DFT results

Cu2CoO5 (space group C2/c), species: O2, start: crystal | r2SCAN | weight fraction released as O2 in the first step 6.0 %